[r2SCAN] Eu1 Ge1 Li2 S4 (#121): vibrational free energy at 50 K = 42 meV atom⁻¹, vibrational free energy at 100 K = 39 meV atom⁻¹, vibrational free energy at 200 K = 24 meV atom⁻¹, vibrational free energy at 298 K = 0.0 meV atom⁻¹, vibrational free energy at 600 K = -116 meV atom⁻¹, vibrational free energy at 1000 K = -329 meV atom⁻¹
[r2SCAN] Al2 C1 N1 O1 Sc1 (#166): vibrational free energy at 50 K = 85 meV atom⁻¹, vibrational free energy at 100 K = 84 meV atom⁻¹, vibrational free energy at 200 K = 80 meV atom⁻¹, vibrational free energy at 298 K = 69 meV atom⁻¹, vibrational free energy at 600 K = 6 meV atom⁻¹, vibrational free energy at 1000 K = -132 meV atom⁻¹
[r²SCAN+U] F1 Fe1 O1 (#31): vibrational free energy at 50 K = 62 meV atom⁻¹, vibrational free energy at 100 K = 61 meV atom⁻¹, vibrational free energy at 200 K = 52 meV atom⁻¹, vibrational free energy at 298 K = 36 meV atom⁻¹, vibrational free energy at 600 K = -52 meV atom⁻¹, vibrational free energy at 1000 K = -224 meV atom⁻¹
[r²SCAN+U] Gd1 O5 Ti2 (#55): vibrational free energy at 50 K = 67 meV atom⁻¹, vibrational free energy at 100 K = 65 meV atom⁻¹, vibrational free energy at 200 K = 57 meV atom⁻¹, vibrational free energy at 298 K = 41 meV atom⁻¹, vibrational free energy at 600 K = -44 meV atom⁻¹, vibrational free energy at 1000 K = -212 meV atom⁻¹
[r²SCAN+rVV10] AcSI (R-3m): vibrational free energy at 50 K = 22 meV atom⁻¹, vibrational free energy at 100 K = 15 meV atom⁻¹, vibrational free energy at 200 K = -13 meV atom⁻¹, vibrational free energy at 298 K = -52 meV atom⁻¹, vibrational free energy at 600 K = -216 meV atom⁻¹, vibrational free energy at 1000 K = -494 meV atom⁻¹
[r²SCAN+rVV10] Mn1 Se1 Te4 Zn4 (#82): vibrational free energy at 50 K = 24 meV atom⁻¹, vibrational free energy at 100 K = 18 meV atom⁻¹, vibrational free energy at 200 K = -7 meV atom⁻¹, vibrational free energy at 298 K = -44 meV atom⁻¹, vibrational free energy at 600 K = -199 meV atom⁻¹, vibrational free energy at 1000 K = -464 meV atom⁻¹
[r²SCAN+rVV10] 3R-MoSe2: vibrational free energy at 50 K = 38 meV atom⁻¹, vibrational free energy at 100 K = 35 meV atom⁻¹, vibrational free energy at 200 K = 20 meV atom⁻¹, vibrational free energy at 298 K = -5 meV atom⁻¹, vibrational free energy at 600 K = -124 meV atom⁻¹, vibrational free energy at 1000 K = -340 meV atom⁻¹
[r2SCAN] Dy3 O7 Re1 (#20): vibrational free energy at 50 K = 61 meV atom⁻¹, vibrational free energy at 100 K = 59 meV atom⁻¹, vibrational free energy at 200 K = 48 meV atom⁻¹, vibrational free energy at 298 K = 29 meV atom⁻¹, vibrational free energy at 600 K = -66 meV atom⁻¹, vibrational free energy at 1000 K = -247 meV atom⁻¹
[r2SCAN] La2 O2 Se1 (#194): vibrational free energy at 50 K = 40 meV atom⁻¹, vibrational free energy at 100 K = 37 meV atom⁻¹, vibrational free energy at 200 K = 21 meV atom⁻¹, vibrational free energy at 298 K = -5 meV atom⁻¹, vibrational free energy at 600 K = -125 meV atom⁻¹, vibrational free energy at 1000 K = -343 meV atom⁻¹
[r²SCAN+rVV10] C1 N2 Tl2 (#2): vibrational free energy at 50 K = 71 meV atom⁻¹, vibrational free energy at 100 K = 64 meV atom⁻¹, vibrational free energy at 200 K = 41 meV atom⁻¹, vibrational free energy at 298 K = 9 meV atom⁻¹, vibrational free energy at 600 K = -124 meV atom⁻¹, vibrational free energy at 1000 K = -354 meV atom⁻¹
[r2SCAN] SrGaIrO5 (C2/c): vibrational free energy at 50 K = 66 meV atom⁻¹, vibrational free energy at 100 K = 64 meV atom⁻¹, vibrational free energy at 200 K = 55 meV atom⁻¹, vibrational free energy at 298 K = 37 meV atom⁻¹, vibrational free energy at 600 K = -51 meV atom⁻¹, vibrational free energy at 1000 K = -224 meV atom⁻¹
[r2SCAN] Al3 Rh1 Y10 (#194): vibrational free energy at 50 K = 23 meV atom⁻¹, vibrational free energy at 100 K = 18 meV atom⁻¹, vibrational free energy at 200 K = -6 meV atom⁻¹, vibrational free energy at 298 K = -41 meV atom⁻¹, vibrational free energy at 600 K = -194 meV atom⁻¹, vibrational free energy at 1000 K = -456 meV atom⁻¹
[r2SCAN] Na2S2O6·2H2O (#62): vibrational free energy at 50 K = 140 meV atom⁻¹, vibrational free energy at 100 K = 138 meV atom⁻¹, vibrational free energy at 200 K = 129 meV atom⁻¹, vibrational free energy at 298 K = 113 meV atom⁻¹, vibrational free energy at 600 K = 37 meV atom⁻¹, vibrational free energy at 1000 K = -111 meV atom⁻¹
[r2SCAN] Au2 Si2 Sr1 (#139): vibrational free energy at 50 K = 27 meV atom⁻¹, vibrational free energy at 100 K = 21 meV atom⁻¹, vibrational free energy at 200 K = -3 meV atom⁻¹, vibrational free energy at 298 K = -39 meV atom⁻¹, vibrational free energy at 600 K = -190 meV atom⁻¹, vibrational free energy at 1000 K = -450 meV atom⁻¹
[r2SCAN] Ca1 P1 (#189): vibrational free energy at 50 K = 39 meV atom⁻¹, vibrational free energy at 100 K = 37 meV atom⁻¹, vibrational free energy at 200 K = 23 meV atom⁻¹, vibrational free energy at 298 K = 0.0 meV atom⁻¹, vibrational free energy at 600 K = -115 meV atom⁻¹, vibrational free energy at 1000 K = -326 meV atom⁻¹
[r²SCAN+U] Fe1 Mg30 O32 Zn1 (#123): vibrational free energy at 50 K = 73 meV atom⁻¹, vibrational free energy at 100 K = 73 meV atom⁻¹, vibrational free energy at 200 K = 68 meV atom⁻¹, vibrational free energy at 298 K = 57 meV atom⁻¹, vibrational free energy at 600 K = -11 meV atom⁻¹, vibrational free energy at 1000 K = -157 meV atom⁻¹
[r2SCAN] N2 Sr1 Zn2 (#164): vibrational free energy at 50 K = 49 meV atom⁻¹, vibrational free energy at 100 K = 47 meV atom⁻¹, vibrational free energy at 200 K = 34 meV atom⁻¹, vibrational free energy at 298 K = 13 meV atom⁻¹, vibrational free energy at 600 K = -93 meV atom⁻¹, vibrational free energy at 1000 K = -291 meV atom⁻¹
[r2SCAN] Gd1 O19 Ta7 (#188): vibrational free energy at 50 K = 70 meV atom⁻¹, vibrational free energy at 100 K = 68 meV atom⁻¹, vibrational free energy at 200 K = 58 meV atom⁻¹, vibrational free energy at 298 K = 42 meV atom⁻¹, vibrational free energy at 600 K = -45 meV atom⁻¹, vibrational free energy at 1000 K = -215 meV atom⁻¹
[r2SCAN] Ge1 In7 O8 Rh1 (#216): vibrational free energy at 50 K = 51 meV atom⁻¹, vibrational free energy at 100 K = 49 meV atom⁻¹, vibrational free energy at 200 K = 36 meV atom⁻¹, vibrational free energy at 298 K = 13 meV atom⁻¹, vibrational free energy at 600 K = -93 meV atom⁻¹, vibrational free energy at 1000 K = -291 meV atom⁻¹
[r2SCAN] ScCoGe (Pnma): vibrational free energy at 50 K = 37 meV atom⁻¹, vibrational free energy at 100 K = 34 meV atom⁻¹, vibrational free energy at 200 K = 20 meV atom⁻¹, vibrational free energy at 298 K = -4 meV atom⁻¹, vibrational free energy at 600 K = -122 meV atom⁻¹, vibrational free energy at 1000 K = -337 meV atom⁻¹
[r2SCAN] Ge1 S4 Se4 V4 (#216): vibrational free energy at 50 K = 40 meV atom⁻¹, vibrational free energy at 100 K = 37 meV atom⁻¹, vibrational free energy at 200 K = 22 meV atom⁻¹, vibrational free energy at 298 K = -3 meV atom⁻¹, vibrational free energy at 600 K = -120 meV atom⁻¹, vibrational free energy at 1000 K = -334 meV atom⁻¹
[r²SCAN+U+rVV10] Cs1 I3 Mn1 (#194): vibrational free energy at 50 K = 11 meV atom⁻¹, vibrational free energy at 100 K = 0.0 meV atom⁻¹, vibrational free energy at 200 K = -39 meV atom⁻¹, vibrational free energy at 298 K = -89 meV atom⁻¹, vibrational free energy at 600 K = -289 meV atom⁻¹, vibrational free energy at 1000 K = -614 meV atom⁻¹
[r2SCAN] K2 O3 Zr1 (#62): vibrational free energy at 50 K = 50 meV atom⁻¹, vibrational free energy at 100 K = 47 meV atom⁻¹, vibrational free energy at 200 K = 32 meV atom⁻¹, vibrational free energy at 298 K = 9 meV atom⁻¹, vibrational free energy at 600 K = -102 meV atom⁻¹, vibrational free energy at 1000 K = -307 meV atom⁻¹
[r2SCAN] Ag2PdRuF8 (P-1): vibrational free energy at 50 K = 44 meV atom⁻¹, vibrational free energy at 100 K = 40 meV atom⁻¹, vibrational free energy at 200 K = 22 meV atom⁻¹, vibrational free energy at 298 K = -5 meV atom⁻¹, vibrational free energy at 600 K = -128 meV atom⁻¹, vibrational free energy at 1000 K = -349 meV atom⁻¹